Compound	Space group	Theory	Result
AgCuZnSiS4	I-4	PET-OMAD-S+D3(BJ) (machine-learned potential)	single-crystal elastic constant C44 36.75 GPa; VRH Poisson's ratio 0.362; speed of sound (longitudinal, polycrystalline) 5.271 km/s; aggregate shear-wave velocity VS 2.453 km/s; Debye characteristic temperature from elastic data 312.3 K
KLi2LaBr6	R3	MACE-MPA-0 (machine-learned potential)	single-crystal elastic constant C44 5.06 GPa; VRH Poisson's ratio 0.347; speed of sound (longitudinal, polycrystalline) 2.397 km/s; aggregate shear-wave velocity VS 1.160 km/s; Debye characteristic temperature from elastic data 122.9 K
CrHfPt6	P4/mmm	PET-OMat-S (machine-learned potential)	single-crystal elastic constant C44 113.7 GPa; VRH Poisson's ratio 0.317; speed of sound (longitudinal, polycrystalline) 4.267 km/s; aggregate shear-wave velocity VS 2.207 km/s; Debye characteristic temperature from elastic data 293.6 K
Ag2HgGeS4	I-4	MACE-MPA-0 (machine-learned potential)	single-crystal elastic constant C44 21.46 GPa; VRH Poisson's ratio 0.372; speed of sound (longitudinal, polycrystalline) 3.572 km/s; aggregate shear-wave velocity VS 1.613 km/s; Debye characteristic temperature from elastic data 187.9 K
ZrHf2Ru3	P4/mmm	PET-MAD-S 1.6 (machine-learned potential)	single-crystal elastic constant C44 55.39 GPa; VRH Poisson's ratio 0.273; speed of sound (longitudinal, polycrystalline) 4.439 km/s; aggregate shear-wave velocity VS 2.481 km/s; Debye characteristic temperature from elastic data 318.8 K
Cs2SnCl4I2	I4/mmm	PET-OMAD-S (machine-learned potential)	single-crystal elastic constant C44 6.78 GPa; highest zone-center phonon frequency of the computed cell 276.8 cm⁻¹; VRH Poisson's ratio 0.264; speed of sound (longitudinal, polycrystalline) 2.074 km/s; aggregate shear-wave velocity VS 1.174 km/s; Debye characteristic temperature from elastic data 118.9 K
LiInGeS4	I-4	PET-OMAD-S+D3(BJ) (machine-learned potential)	single-crystal elastic constant C44 27.19 GPa; VRH Poisson's ratio 0.305; speed of sound (longitudinal, polycrystalline) 3.880 km/s; aggregate shear-wave velocity VS 2.056 km/s; Debye characteristic temperature from elastic data 244.4 K